DFT results

Task: estimate the r2SCAN result for Mg2(AsO4)F (space group Cc).
Answer: m_h* (17° from a*) 44 m0 and hole mass transverse to that direction 8.3 m0

Q: What does r2SCAN give for K3PtO2 (space group Pnnm)?
A: The b-axis hole effective mass is 12 m0 and the hole effective mass along the a axis is 37 m0.